First-principles data

## monoclinic K2Mn2C12O12·2H2O (space group P2_1/c), neutral V_Mn defect, μ_Mn at the Mn-rich limit
r²SCAN+rVV10 results
ΔE_f: 4.13 eV

## tetragonal Nb2Ti2SrO6 (space group P4/mmm), neutral V_Nb defect, 33-atom supercell, referenced to the pure elements
vdW-DF2 results
remark: doubtful: it includes the strain energy of another functional's geometry
ΔE_f: 0.70 eV

## tetragonal Cu4Sr2GeAs3 (space group P-4m2), neutral V_Cu defect (site 3 of 3), 30-atom supercell, referenced to the pure elements
r²SCAN+SOC results
remark: doubtful: it includes the strain energy of another functional's geometry
ΔE_f: 0.52 eV

## monoclinic NiTiSi4 (space group C2/m), neutral Si_Ni defect, 36-atom supercell, referenced to the pure elements
HSE06 results
remark: doubtful: it includes the strain energy of another functional's geometry
ΔE_f: 3.71 eV